At the DFT-r2SCAN level, Zr3Tl2B4 (P-3m1) shows a cell volume (9 atoms) of 134.4 Å³ and a volume per atom of 14.93 Å³.
According to r2SCAN+D3(BJ), trigonal ZrSn2S2Se4 (P3m1) has a unit cell volume (9 atoms) of 225.0 Å³.
According to DFT-HSE06, tetragonal Ba2MgS2Br2 (I4/mmm) has a cell volume (14 atoms) of 410.4 Å³ and a volume per atom of 29.32 Å³.
At the DFT-r2SCAN level, tetragonal PuAl2Ge (P4/mmm) shows a volume of the unit cell of 75.96 Å³ and a number of atoms in the cell of 4.
At the PBE+D3 level, cubic AlN (Fm-3m) shows a unit cell volume (Z = 4) of 66.63 Å³.
At the DFT-PBEsol level, trigonal Cd2MnO3 (P-3m1) shows a cell volume V (Z = 1) of 73.16 Å³ and a volume per atom of 12.19 Å³.
According to r2SCAN+rVV10, trigonal Ta9IrSb2 (P-3) has a cell volume (24 atoms) of 426.0 Å³.
According to DFT-PBE, rhombohedral ordered ZnS0.5Se0.5 (R3m) has a cell volume V (hexagonal axes, 12 atoms) of 261.6 Å³.
At the DFT-HSE06 level, CaPb2Hf3O9 (Cmmm) shows a cell volume (30 atoms) of 412.9 Å³.
At the r2SCAN+rVV10 level, rhombohedral Rb3SbTe4 (R3c) shows a cell volume (hexagonal axes, Z = 6) of 1995 Å³.
According to r2SCAN+rVV10, trigonal Zr2O (P-3m1) has a cell volume V (3 atoms) of 47.98 Å³.
At the HISS level, tetragonal NbTi3C2N2 (I4/mmm) shows a conventional cell volume of 157.4 Å³, a number of atoms in the cell of 16 and a volume per atom of 9.836 Å³.
At the DFT-r2SCAN level, monoclinic PdNiSn4 (P21/c) shows a conventional cell volume (12 atoms) of 253.8 Å³.
At the PET-OMat-S+D3(BJ) (machine-learned potential) level, orthorhombic SrIn2S4 (Cccm) shows a unit cell volume (Z = 4) of 712.3 Å³.
According to DFT-PBEsol, TiRuPtZn (F-43m) has a conventional cell volume of 223.2 Å³ and a number of atoms in the cell of 16.
At the DFT-PBEsol level, monoclinic Al2Ga2SnO8 (C2/m) shows a unit cell volume of 292.2 Å³ and a number of formula units Z of 2.
According to rev-vdW-DF2, monoclinic PdPt2RhSe4I2F2 (Pm) has a volume of the conventional unit cell (24 atoms) of 540.5 Å³.
At the r2SCANh level, orthorhombic Ca2NiPtP2 (Pmc21) shows a unit cell volume (12 atoms) of 223.2 Å³.
According to DFT-PBEsol, inverse perovskite Sc3AlN has a unit-cell volume of 83.50 Å³ and a number of atoms in the cell of 5.
At the DFT-r2SCAN level, RbLiMgO2 (I-4m2) shows a unit cell volume (Z = 2) of 143.1 Å³ and a volume per atom of 14.31 Å³.
According to r2SCAN+rVV10, Ge3As2P (C2/m) has a cell volume V of 547.9 Å³ and a number of atoms in the cell of 24.
According to PET-MAD-S 1.6 (machine-learned potential), tetragonal In3As2Sb (I-4m2) has a volume of the conventional unit cell (Z = 2) of 365.8 Å³.
According to DFT-r2SCAN, Sc2NiAu3 (P4mm) has a unit-cell volume of 103.6 Å³ and a number of formula units Z of 1.
At the RPBE level, CdHgTe2 (P-4m2) shows a unit cell volume of 153.2 Å³, a number of formula units Z of 1 and a volume per atom of 38.29 Å³.
According to DFT-PBE, pyrite-type PtBi2 (Pa-3) has a unit cell volume of 318.4 Å³ and a number of atoms in the cell of 12.
At the rev-vdW-DF2 level, TaSi3C3Sn (R3m) shows a volume of the conventional unit cell (hexagonal axes, Z = 3) of 320.9 Å³ and a volume per atom of 13.37 Å³.
At the r2SCAN0 level, K3SmGa3B12S12I (P6322) shows a unit cell volume of 1338 Å³, a number of atoms in the cell of 64 and a volume per atom of 20.90 Å³.
According to SCAN, cubic NaClO3 (P213) has a unit-cell volume of 272.8 Å³, a number of atoms in the cell of 20 and a volume per atom of 13.64 Å³.
At the DFT-r2SCAN level, Y6Bi5Te (C2/m) shows a conventional cell volume (Z = 2) of 749.8 Å³ and a volume per atom of 31.24 Å³.
At the RPBE level, rhombohedral Mg2Cd2Zn3O7 (R3m) shows a cell volume V (hexagonal axes) of 586.6 Å³ and a number of formula units Z of 3.
At the DFT-PBE level, tetragonal Pb2TeS (P4/mmm) shows a volume of the unit cell of 111.4 Å³, a number of formula units Z of 1 and a volume per atom of 27.84 Å³.
At the vdW-DF-C09 level, monoclinic NiPtO4 (P2/m) shows a unit cell volume (Z = 1) of 62.16 Å³ and a volume per atom of 10.36 Å³.